Simulation summary

DFT (r2SCAN) run on tetragonal ScNi2Si2 in P4/nmm finished: Bader volume averaged over Sc sites = 10.8 Å³, Bader volume averaged over Ni sites = 14.7 Å³, Bader volume averaged over Si sites = 13.9 Å³
DFT (r2SCAN) run on tetragonal TiCr3Pd12 in P4/mmm finished: Bader volume averaged over Ti sites = 9.4 Å³, Bader volume averaged over Cr sites = 10.8 Å³, Bader volume averaged over Pd sites = 16.2 Å³
DFT (r2SCAN) run on tetragonal Ba2AuGa3Sn4 in P-4m2 finished: Bader volume averaged over Ba sites = 28.1 Å³, Bader volume averaged over Au sites = 28.2 Å³, Bader volume averaged over Ga sites = 22.8 Å³, Bader volume averaged over Sn sites = 29.3 Å³
DFT (r2SCAN) run on cubic Pd17Se15 in Pm-3m finished: Bader volume averaged over Pd sites = 18.2 Å³, Bader volume averaged over Se sites = 20.2 Å³
DFT (r2SCAN) run on orthorhombic Zr6MnIr5 in Cmmm finished: Bader volume averaged over Zr sites = 13.1 Å³, Bader volume averaged over Mn sites = 16.0 Å³, Bader volume averaged over Ir sites = 23.8 Å³
DFT (r2SCAN) run on orthorhombic Sc2Pt4GeSi in Amm2 finished: Bader volume averaged over Sc sites = 10.3 Å³, Bader volume averaged over Pt sites = 21.3 Å³, Bader volume averaged over Ge sites = 13.4 Å³, Bader volume averaged over Si sites = 10.6 Å³
r²SCAN+rVV10 run on monoclinic LiBa2AsO in P21/m finished: Bader volume averaged over Li sites = 3.6 Å³, Bader volume averaged over Ba sites = 28.0 Å³, Bader volume averaged over As sites = 45.1 Å³, Bader volume averaged over O sites = 18.7 Å³
r²SCAN+rVV10 run on triclinic C7H7IN2O3 in P-1 finished: Bader volume averaged over C sites = 9.1 Å³, Bader volume averaged over H sites = 5.4 Å³, Bader volume averaged over O sites = 15.6 Å³, Bader volume averaged over N sites = 11.3 Å³, Bader volume averaged over I sites = 44.5 Å³
DFT (r2SCAN) run on tetragonal TaNbMn in I4mm finished: Bader volume averaged over Ta sites = 16.7 Å³, Bader volume averaged over Nb sites = 15.5 Å³, Bader volume averaged over Mn sites = 14.4 Å³
r²SCAN+rVV10 run on orthorhombic KTlSe3 in Cmc21 finished: Bader volume averaged over K sites = 20.6 Å³, Bader volume averaged over Tl sites = 31.3 Å³, Bader volume averaged over Se sites = 31.2 Å³
DFT (r2SCAN) run on LaAuZn2Ge in Imm2 finished: Bader volume averaged over La sites = 22.5 Å³, Bader volume averaged over Au sites = 24.2 Å³, Bader volume averaged over Zn sites = 15.9 Å³, Bader volume averaged over Ge sites = 21.1 Å³
DFT (r2SCAN) run on γ1-Cu9Al4 finished: Bader volume averaged over Cu sites = 14.4 Å³, Bader volume averaged over Al sites = 7.6 Å³
DFT (r2SCAN) run on hexagonal TiIrSi in P-62m finished: Bader volume averaged over Ti sites = 9.8 Å³, Bader volume averaged over Ir sites = 21.2 Å³, Bader volume averaged over Si sites = 12.3 Å³
r²SCAN+U run on monoclinic La2CuPdO6 in P21/c finished: Bader volume averaged over La sites = 17.5 Å³, Bader volume averaged over Cu sites = 8.4 Å³, Bader volume averaged over Pd sites = 10.7 Å³, Bader volume averaged over O sites = 11.7 Å³
DFT (r2SCAN) run on hexagonal LuAlCO in P63mc finished: Bader volume averaged over Lu sites = 11.9 Å³, Bader volume averaged over Al sites = 4.4 Å³, Bader volume averaged over C sites = 20.0 Å³, Bader volume averaged over O sites = 14.5 Å³
r²SCAN+U run on tetragonal MnOF in P41212 finished: Bader volume averaged over Mn sites = 8.0 Å³, Bader volume averaged over O sites = 12.6 Å³, Bader volume averaged over F sites = 11.7 Å³
DFT (r2SCAN) run on orthorhombic K3Li2F6 in Fmmm finished: Bader volume averaged over K sites = 18.3 Å³, Bader volume averaged over Li sites = 2.9 Å³, Bader volume averaged over F sites = 15.8 Å³
DFT (r2SCAN) run on LaCuAl2Si in I4mm finished: Bader volume averaged over La sites = 21.7 Å³, Bader volume averaged over Cu sites = 23.2 Å³, Bader volume averaged over Al sites = 10.8 Å³, Bader volume averaged over Si sites = 26.6 Å³
DFT (r2SCAN) run on tetragonal BaZn2In2 in I4/mmm finished: Bader volume averaged over Ba sites = 28.4 Å³, Bader volume averaged over Zn sites = 21.5 Å³, Bader volume averaged over In sites = 29.0 Å³
DFT (r2SCAN) run on LaGdCu2O2Te2 in P4mm finished: Bader volume averaged over La sites = 19.6 Å³, Bader volume averaged over Gd sites = 16.4 Å³, Bader volume averaged over Cu sites = 14.5 Å³, Bader volume averaged over O sites = 13.3 Å³, Bader volume averaged over Te sites = 33.0 Å³
DFT (r2SCAN) run on tetragonal EuPtAl2Ge in I4mm finished: Bader volume averaged over Eu sites = 19.2 Å³, Bader volume averaged over Pt sites = 34.3 Å³, Bader volume averaged over Al sites = 8.4 Å³, Bader volume averaged over Ge sites = 27.4 Å³
DFT (r2SCAN) run on orthorhombic SrPd2Si in Cmcm finished: Bader volume averaged over Sr sites = 18.2 Å³, Bader volume averaged over Pd sites = 23.8 Å³, Bader volume averaged over Si sites = 15.3 Å³
DFT (r2SCAN) run on orthorhombic CaMgGa3 in Cmcm finished: Bader volume averaged over Ca sites = 14.7 Å³, Bader volume averaged over Mg sites = 8.1 Å³, Bader volume averaged over Ga sites = 28.5 Å³
r²SCAN+rVV10 run on KNa2In3I6 in C2/m finished: Bader volume averaged over K sites = 22.0 Å³, Bader volume averaged over Na sites = 10.6 Å³, Bader volume averaged over In sites = 32.9 Å³, Bader volume averaged over I sites = 54.1 Å³